DFT results

Task: estimate the r²SCAN result for Sr2In2Ge3 in C2/m, No. 12.
Answer: shear modulus 26.9 GPa, E 67.2 GPa, Poisson's ratio 0.25, D_calc 5.35 g/cc, bulk modulus under hydrostatic loading 44.3 GPa and universal anisotropic index 0.30

Task: estimate the r²SCAN+rVV10 result for TlI3 in Pnma, No. 62.
Answer: shear modulus 6.2 GPa, E 16.4 GPa, Poisson's ratio 0.33, D_calc 6.16 g/cc, bulk modulus under hydrostatic loading 16.0 GPa and universal anisotropic index 1.1